First-principles data

Q: What does r2SCAN give for Cd4SSeTe2 (space group P3m1)?
A: The lowest optical phonon at the zone centre (negative if imaginary) is 23.69 cm⁻¹.

Q: What does r2SCANh give for ZrTiHf2O8 (space group C222) (on the lattice of ZrTiGe2O8)?
A: The calculated band gap is 4.77 eV.

Q: What does r2SCAN give for Cs7Rb2AuO (space group Cmcm)?
A: The formation energy is -0.35 eV/atom.

Task: estimate the r2SCAN+U result for Bi2MoSbO8 (space group Cmmm).
Answer: quadrupole coupling size (Mo) 11.0 MHz, highest NQR line (Mo) 3.08 MHz, field gradient Vzz (Sb) 9.08 ×10²¹ V/m², field gradient's asymmetry (Sb) 0.87, quadrupole coupling size (Sb) 119 MHz and highest NQR line (Sb) 32.2 MHz

Q: What does r2SCAN give for LaAgZnAl2 (space group I-4m2)?
A: The electrons per atom (filled shells, Zn 3d) is 9.9, the band centre from the Fermi level (filled shells, Zn 3d) is -7.39 eV, the electrons per atom (filled shells, Al 3p) is 2.6 and the band centre from the Fermi level (filled shells, Al 3p) is -2.34 eV.

Task: estimate the r2SCAN+rVV10 result for Eu2SeI2 (space group R-3m).
Answer: net magnetic moment 2.80 μB/atom

Q: What does r2SCAN shifted to the HSE06 gap give for Rb2Ti2O5 (space group C2/m)?
A: The refractive index at long wavelengths is 1.83, the electronic permittivity is 3.37, the refractive index at 589 nm is 1.87, the birefringence at long wavelengths is 0.126, the birefringence at 589 nm is 0.133 and the Abbe number is 33.

Task: estimate the MACE-MPA-0 (machine-learned potential) result for an Y2ZnIn(1 1 0) slab (space group Fm-3m) (10.3 Å film).
Answer: surface energy 0.95 J/m2

Q: What does r2SCAN + SOC give for C7H13IO5 (space group C2)?
A: The r2SCAN gap with the coupling is 3.94 eV.

Q: What does r2SCAN+rVV10 give for HgSbAs (space group R3m)?
A: The states at Fermi level with spin-orbit coupling is 0.18 per eV per atom.

Task: estimate the PBEsol result for NiSn4 (space group I4/mmm) (+2.4% biaxial strain in the (001) plane).
Answer: lowest optical phonon at the zone centre (negative if imaginary) 11.40 cm⁻¹

Task: estimate the WC result for a L21 TaCo2Ga(1 1 0) slab (4.2 Å film).
Answer: net magnetic moment 0.00 μB/atom

Task: estimate the r2SCAN+rVV10 result for ScSi(001) [Cmcm] on AlGaN2(010) [Pmc21] [wurtzite (10-10)] (remark: this method failed a lab check: work of separation).
Answer: work of separation 1.90 J/m²

Task: estimate the r2SCAN result for Ba3Sr6Zn (space group P-3m1).
Answer: states at the Fermi level 0.64 per eV per atom

Task: estimate the SOGGA11 result for Cu4As (space group I4/m).
Answer: lowest optical phonon at the zone centre (negative if imaginary) 106.7 cm⁻¹

Q: What does r2SCAN give for Na4MnSn3S8 (space group R-3m)?
A: The net magnetic moment is 0.00 μB/atom.

Task: estimate the r2SCAN+rVV10 with HSE06 band edges result for AlGaAs2(100) [P-4m2] [zincblende (110)] covered by CdS(11-20) [P63mc].
Answer: valence offset (film less substrate) -1.24 eV and conduction offset (film less substrate) -0.80 eV

Task: estimate the r2SCAN result for a Sc2NiIrAl4(1 0 0) slab (space group Amm2) (outermost layer half a plane of Al, subsurface Al and ScIr).
Answer: work function 4.08 eV

Task: estimate the r2SCAN result for Sr2AlVO6 (space group Fm-3m).
Answer: nearest neighbours (V–O) 1.88 Å, nearest neighbours (Al–O) 1.91 Å and nearest neighbours (Sr–O) 2.68 Å

Task: estimate the r2SCAN + SOC result for electrons in Nowotny–Juza LiMgAs.
Answer: Seebeck coefficient at 900 K (doping 1e+18 per cm³) -586 μV/K, Seebeck coefficient at 900 K (doping 1e+19 per cm³) -389 μV/K, Seebeck coefficient at 900 K (doping 1e+20 per cm³) -200 μV/K and Seebeck coefficient at 900 K (doping 1e+21 per cm³) -65 μV/K

Q: What does r2SCANh give for BiMg2VO6 (space group Pnma)?
A: The calculated least direct gap is 4.54 eV.

Task: estimate the PBEsol result for InAl3SbAs3 (space group P1).
Answer: calculated band gap 0.76 eV

Q: What does r2SCAN+U+rVV10 shifted to the HSE06 gap give for RbTiI3 (space group C2/m)?
A: The calculated onset above band gap is 0.17 eV, the onset of direct absorption at 10 per μm is 2.72 eV, the direct absorption at 589 nm is 0.00 per μm and the efficiency of an ideal solar cell 0.5 μm thick by direct absorption is 9.9 %.

Q: What does r2SCAN give for Cs3NaTc2O8 (space group C2/m)?
A: The energy above hull is 14 meV/atom, the cohesive energy is 4.58 eV/atom and the density is 4.38 g/cm³.